Computed values

- C14H14B2N2O12Pt (space group P-1, triclinic): r2SCAN+rVV10 electrons per atom (filled shells, B 2p) 1.3, band centre from the valence band top (filled shells, B 2p) -5.76 eV, electrons per atom (filled shells, C 2p) 2.2, band centre from the valence band top (filled shells, C 2p) -5.85 eV, electrons per atom (filled shells, O 2p) 4.7, band centre from the valence band top (filled shells, O 2p) -5.04 eV